Simulation summary

* CsGe4Nb16Te16 (P4/m): r²SCAN+rVV10 weighted surface energy γ̄ (Wulff shape) 0.20 J m-2, area fraction of the dominant facet family in the Wulff shape 63 %, flatness of the equilibrium crystal shape 1, particle elongation (Gibbs–Wulff construction) 7.4, equilibrium crystal shape (ECS) sphericity Ψ 0.64, energy of formation of a 5 nm nanocrystal -0.566 eV atom⁻¹
* LuPdGa2 (Cmcm): DFT-PBEsol weighted surface energy γ̄ (Wulff shape) 1.497 J m-2, area fraction of the dominant facet family in the Wulff shape 33 %, flatness of the equilibrium crystal shape 1.03, particle elongation (Gibbs–Wulff construction) 1.04, equilibrium crystal shape (ECS) sphericity Ψ 0.96, energy of formation of a 5 nm nanocrystal -0.607 eV atom⁻¹
* InMo3S3 (P63/m): r²SCAN+rVV10 weighted surface energy γ̄ (Wulff shape) 0.40 J m-2, flatness of the equilibrium crystal shape 1, particle elongation (Gibbs–Wulff construction) 4.62, equilibrium crystal shape (ECS) sphericity Ψ 0.73, energy of formation of a 5 nm nanocrystal -0.521 eV atom⁻¹
* WMn4Ni8Cd8 (P4/m): DFT (r2SCAN) weighted surface energy γ̄ (Wulff shape) 0.82 J m-2, area fraction of the dominant facet family in the Wulff shape 73 %, flatness of the equilibrium crystal shape 1, particle elongation (Gibbs–Wulff construction) 1.99, equilibrium crystal shape (ECS) sphericity Ψ 0.83, energy of formation of a 5 nm nanocrystal 0.174 eV atom⁻¹